First-principles data

r2SCAN+rVV10 gives amorphous silicon magnesium boron aluminum oxynitride (Mg/(Si+Mg+B+Al) = 0.18, B/(Si+Mg+B+Al) = 0.12, Al/(Si+Mg+B+Al) = 0.09, N/(N+O) = 0.38) (remark: a learned potential made the glass) a mean bond length of 1.753 Å and a formation energy of -2.173 eV/atom.